First-principles data

C₆Br₄O₆Ru₂ [C2/m]
functional: r2SCAN+rVV10
cell volume V (Z = 2): 680.0 Å³
volume per atom: 18.89 Å³

Y₃Pd₂Al₇ [R3̄m]
functional: PET-MAD-S 1.6 (machine-learned potential)
conventional cell volume (hexagonal axes): 677.1 Å³
number of atoms in the cell: 36

Ni12Zn3Ga [P4/mmm]
functional: r2SCAN
unit cell volume: 176.6 Å³
number of formula units Z: 1

Y6TeO12 [R-3]
functional: SevenNet-l3i5 (machine-learned potential)
volume of the unit cell (hexagonal axes, 57 atoms): 797.2 Å³

Ti₂SbP [P6₃/mmc]
functional: r2SCAN
unit cell volume (8 atoms): 144.1 Å³

W₂Nb₂Se₃STe₄ [P3m1]
functional: rVV10
unit cell volume: 292.4 Å³
number of atoms in the cell: 12

Mg2Sn2SiGeO10 [Cm]
functional: SevenNet-0 (machine-learned potential)
cell volume V: 382.1 Å³
number of atoms in the cell: 32

Zr₂RhB₆ [Pbam]
functional: r2SCAN
volume of the unit cell (Z = 4): 351.7 Å³
volume per atom: 9.770 Å³